DFT results

According to r2SCAN meta-GGA, Cd$_{2}$Zn$_{2}$SeTe$_{3}$ in P3m1 has a volume of the conventional unit cell of 242.5 Å³ and a number of formula units Z of 1.

At the DFT-LDA level, MgO in P4/mmm shows a conventional cell volume of 30.55 Å³, a number of formula units Z of 1 and a volume per atom of 15.28 Å³.